Calculated properties

We ran r2SCAN on Ni2In3Sn [Fmm2] (remark: doubtful) and found that its ΔH_mix relative to NiIn2 (I4/mcm) and NiSn2 (I4/mcm) is -9.643 meV/atom.